Computed values

| crystal | symmetry | functional | distance from silicon to the closest atom in its first coordination shell [Å] | distance from Si to its farthest first-shell neighbor [Å] |
|---|---|---|---|---|
| monoclinic HfSi4C4Sn | No. 8 | r2SCAN | 1.842 | 1.938 |